DFT results

At the B3LYP level, HoVO4 (space group I41/amd) shows a formation energy of -3.35 eV per atom.
According to r2SCAN meta-GGA, TiCoIrZn (space group No. 216) has a formation energy of -0.55 eV per atom.
At the r²SCAN+U level, Ca2MnFeO5 (space group Pnma) shows a formation energy of -2.55 eV per atom.
At the r²SCAN+rVV10 level, MgPtTe2 (space group Immm) shows a formation energy of -0.60 eV per atom.